First-principles data

With a constant relaxation time in r2SCAN with spin-orbit coupling, we obtain for Sc3C2Cl [P-3m1] (temperature: 600, doping: 21) a Seebeck coefficient at 600 K and an electron concentration of 10²¹ cm⁻³ in the constant relaxation time approximation of -85 μV K⁻¹ and a p-type Seebeck coefficient S (CRTA, p = 10²¹ cm⁻³, T = 600 K) of 202 μV K⁻¹.